DFT results

Crystal & Symmetry & Case & Theory & Remark & Result \\
\hline
HfZrTiTeO5 & P1 & - & rVV10 & - & heat of formation -2.83 eV atom⁻¹ \\
Hf$_{4}$TiSSe$_{9}$ & - & neutral hafnium monovacancy (site 1 of 4) in a sheet, supercell of 30 atoms & PBEsol & doubtful: the moment doesn't fit the electron count, so bands are partly filled on this k-mesh & net spin magnetic moment per cell 0.667 μB; maximum site-projected spin moment 0.295 μB \\
CuAlGeS4 & I-4 & Ge on Al's site & r2SCAN with HSE06 band edges & - & zero-phonon line (ZPL) for hole capture at q = 0 1.99 eV; reorganization energy for hole capture by the q = 0 defect 0.54 eV; mean phonon energy ħω for hole capture at q = 0 32 meV; S (Huang–Rhys, lower bound) for h⁺ capture at q = 0 17.0; classical NMP hole-capture barrier (initial charge state 0) 0.96 eV; luminescence band maximum for radiative capture of a hole by the defect with charge 0 1.45 eV \\
triclinic sodium cobalt oxide Na$_{4}$CoO$_{4}$ & P-1 & - & r2SCAN+U and HSE06 & - & position of the strongest infrared absorption band 596 1/cm; integrated IR intensity (strongest peak) 568 km/mol; ΣI_IR 2976 km/mol; maximum polar LO phonon wavenumber 723 1/cm \\
half-Heusler TaRuSb & - & - & r2SCAN & - & maximum thickness-shear-mode (TSM) coupling coefficient k² 6.0 %; max. e31,f (clamped film) 1.38 C/m²; maximum piezoelectric energy-harvesting figure of merit (FOM) 7.1 GPa \\
monoclinic BaGe$_{2}$F$_{6}$ (110) & C2/c & terminated by a half-occupied layer of F over GeF, from the bulk band edges & HSE06 & - & E$_{vac}$ − E$_{VBM}$ 7.02 eV \\
Zn4S2SeTe & I-4 & - & optB88-vdW & - & effective mass of electrons 0.11 m_e \\
cubic perovskite CsCaBr$_{3}$ & Pm-3m & +0.5% uniaxial deformation along [001] & PBEsol & - & energy difference ΔE with respect to the unstrained lattice 0.100 meV atom⁻¹; σ$_{uniaxial}$ (tensile > 0) 0.232 GPa \\
orthorhombic Mg-In-Sc-Ni compound MgInSc$_{2}$Ni & Cmcm & - & MACE-MPA-0 (machine-learned potential) & doubtful: the cell and its end members may not have kept one structure & ΔH$_{mix}$ relative to Mg$_{2}$Sc$_{2}$Ni (I4/mmm) and In$_{2}$Sc$_{2}$Ni (I4/mmm) -55.52 meV atom⁻¹ \\
triclinic LiMgBO$_{3}$ & P-1 & - & r2SCAN & - & min. optical phonon freq. at Γ (imag. as negative) 176.8 1/cm; average ε$_{∞}$ 2.602; directionally averaged long-wavelength refractive index 1.613 \\
ZrSi deposited on Si(110), with segregated In & - & - & r2SCAN with HSE06 band edges & this method failed its lab check & Schottky barrier height for electrons 0.43 eV; Schottky barrier height for holes 0.69 eV \\
Hf3ZrO8 & P1 & - & Boltzmann equation in r2SCAN & - & wave-like tunneling fraction of the lattice thermal conductivity at 300 K from the Boltzmann transport equation with r2SCAN 4.00 %; r2SCAN Boltzmann-transport lattice thermal conductivity anisotropy (highest/lowest direction) at 300 K 1.18; lowest principal lattice thermal conductivity at 300 K from the phonon Boltzmann equation with r2SCAN force constants 8.56 W m-1 K-1; average relative linewidth ⟨Γ/ω⟩ at 300 K from the r2SCAN phonon Boltzmann equation 1.80 %; BTE-calculated mean phonon thermal conductivity κ$_{ph}$ at 300 K using the r²SCAN functional 9.36 W m-1 K-1; mean phonon thermal conductivity κ$_{ph}$ at 300 K and 20 nm grain size calculated with the r2SCAN functional 3.76 W m-1 K-1 \\
In(001)/SnO$_{2}$(110) contact & - & - & r2SCAN+rVV10 with HSE06 band edges & this method failed a lab check: a barrier's change between two metals on one substrate & Schottky barrier height for electrons -0.37 eV; Schottky barrier height for holes 3.23 eV \\
triclinic YbPSe$_{4}$ & P-1 & - & r2SCAN+rVV10 & - & density of states at the Fermi level 0.49 per eV per atom \\
Rb2N3I & P4/mbm & - & r2SCAN & - & ε$_{s}$ 5.9 \\
orthorhombic Rh$_{2}$GeP & Pmc2$_{1}$ & - & r2SCAN & - & electric field gradient V$_{zz}$ at Ge -8.43 ×10²¹ V/m²; (V$_{xx}$ − V$_{yy}$)/V$_{zz}$ at the Ge site 0.73; size of the Ge NMR quadrupolar coupling C$_{Q}$ 40.0 MHz; frequency of the uppermost Ge NQR line 6.36 MHz; electric field gradient V$_{zz}$ at P 5.24 ×10²¹ V/m²; (V$_{xx}$ − V$_{yy}$)/V$_{zz}$ at the P site 0.85 \\